Calculated properties

r2SCAN+rVV10 with HSE06 band edges gives a monoclinic Ni3Sn4(100)/post-perovskite CaPtO3(011) stack (remark: this method failed a lab check: a barrier's change between two metals on one substrate) an electron Schottky barrier of 1.42 eV and a hole Schottky barrier of 1.68 eV.
r2SCAN+rVV10 with HSE06 band edges predicts that MoTe2 monolayer contacted by Ta(110) (remark: this method failed a lab check: a barrier's change between two contacts, against spectra) has an electron Schottky barrier of 0.674 eV and a hole Schottky barrier of 0.702 eV.
r2SCAN with HSE06 band edges predicts that the Si(111)–Ta2Si interface, with segregated Hf (remark: this method failed its lab check) has an electron Schottky barrier of 0.47 eV and a hole Schottky barrier of 0.65 eV.
r2SCAN+rVV10 with HSE06 band edges predicts that monolayer GeS on RuO2(110) (remark: the sheet didn't stay whole; this method failed a lab check: a barrier's change between two contacts, against spectra) has an electron Schottky barrier of 1.54 eV and a hole Schottky barrier of 0.858 eV.